First-principles data

Q: What does r2SCAN+rVV10 give for IK4P21 (Cmcm)?
A: The volume of the unit cell (Z = 4) is 2714 Å³.

Q: What does DFT-PBE give for CN2Nb3 (Amm2)?
A: The volume of the unit cell (Z = 2) is 141.3 Å³ and the volume per atom is 11.78 Å³.

Task: estimate the r2SCAN+rVV10 result for ThCr2Si2-type SrCo2P2 (I4/mmm).
Answer: volume of the unit cell 162.5 Å³ and number of formula units Z 2

Q: What does DFT-PBE give for CHf2Zn (P63/mmc)?
A: The volume of the unit cell is 132.3 Å³ and the number of formula units Z is 2.

Q: What does DFT-HSE06 give for CGe6Sn5 (Pm)?
A: The volume of the unit cell is 303.8 Å³, the number of atoms in the cell is 12 and the volume per atom is 25.31 Å³.

Q: What does r2SCAN+rVV10 give for AgCl4Pr (P3)?
A: The volume of the unit cell is 410.8 Å³, the number of atoms in the cell is 18 and the volume per atom is 22.82 Å³.

Q: What does DFT-PBEsol give for AgIn2Ni (P3m1)?
A: The volume of the unit cell is 74.42 Å³ and the number of formula units Z is 1.

Task: estimate the DFT-PBE result for ThNi2 (I4/mmm).
Answer: volume of the unit cell (Z = 4) 215.3 Å³ and volume per atom 17.94 Å³

Q: What does vdW-DF-cx give for HgS2Te2Zn3 (R3m)?
A: The volume of the unit cell (hexagonal axes, 24 atoms) is 597.9 Å³.

Task: estimate the MACE-MPA-0 (machine-learned potential) result for K2BiRuO6 (Fm-3m).
Answer: volume of the unit cell (40 atoms) 604.5 Å³ and volume per atom 15.11 Å³

Q: What does DFT-r2SCAN give for NbO4Ta (C2/m)?
A: The volume of the unit cell is 325.2 Å³ and the number of formula units Z is 4.

Q: What does r2SCAN+U give for CoMn3O4 (Cmmm)?
A: The volume of the unit cell (Z = 2) is 169.9 Å³.